Ti₂Mo₂AgCu₃ [P4mm, no. 99] | PET-OMat-S (machine-learned potential) | formation energy: 0.1 eV per atom
Mg2MnIBr5 [Cm] | SCAN+rVV10 | formation energy: -1.6 eV per atom
TaRhZn [Cmmm, no. 65] | DFT-r2SCAN | formation energy: -0.4 eV per atom
Y₄Pb₅Ge [C2/m, no. 12] | PET-MAD-S 1.6 (machine-learned potential) | formation energy: -0.6 eV per atom
NaCaBr₃ [R-3, no. 148] | r²SCAN+rVV10 | formation energy: -2.1 eV per atom
Ta₂NbAsP₂ [Amm2, no. 38] | DFT-HSE06 | formation energy: -1.0 eV per atom
Sr₂SeBr₂ [R-3m, no. 166] | r²SCAN+rVV10 | formation energy: -2.4 eV per atom
La₄Sc [I4/m, no. 87] | DFT-HSE06 (remark: doubtful: it includes the strain energy of another functional's geometry) | formation energy: 0.1 eV per atom
FeCo₄Si₃ [Cmmm, no. 65] | DFT-PBEsol | formation energy: -0.6 eV per atom
TlInI₂ [Amm2, no. 38] | r²SCAN+rVV10 | formation energy: -0.6 eV per atom
Cu₂HgSnTe₄ [Ama2, no. 40] | BLYP | formation energy: -0.2 eV per atom
AgAlSiTeSe3 [P1] | DFT-PBEsol | formation energy: -0.4 eV per atom
Sr2MgRhO6 [I4/m] | DFT-HSE06 | formation energy: -1.9 eV per atom
SnPd4In [Cmmm] | RPA@r²SCAN | formation energy: -0.5 eV per atom
Ag₃PdGaO₄ [P2₁/m, no. 11] | DFT-r2SCAN | formation energy: -0.8 eV per atom
ordered CaInI₂.₅Cl₀.₅ [Amm2, no. 38] | DFT-r2SCAN | formation energy: -1.6 eV per atom